DFT results

At the r2SCAN+rVV10 level, CuV$_2$F$_{12}$ (P$\bar{1}$, #2) shows a specific heat at constant volume at 298 K of 0.751 J/g·K.
At the r2SCAN level, Na$_2$CuAs (Cmcm, #63) shows a specific heat at constant volume at 298 K of 0.517 J/g·K.